Calculated properties

We ran r2SCAN on Co2 Ge2 U1 in C2/m and found that its partial DOS of U 6d states at EF per eV and U atom is 0.38, its partial DOS of U 5f states at EF per eV and U atom is 1.33, its partial DOS of Co 3d states at EF per eV and Co atom is 0.68, its partial DOS of Ge 4s states at EF per eV and Ge atom is 0.015 and its partial DOS of Ge 4p states at EF per eV and Ge atom is 0.18.

When Ca1 Cl6 Mn1 Tl1 in P-3 is calculated with r²SCAN+U+rVV10, the ΔE to next VB (same spin) is 0.11 eV.

When Sr3MnTi2O9 in P-3m1 is calculated with r²SCAN+U, the magnetic moment is 0.00 μB/atom.

We ran r²SCAN+rVV10 on Hf1 O8 Ti3 in P-1 and found that its B0 is 182 GPa.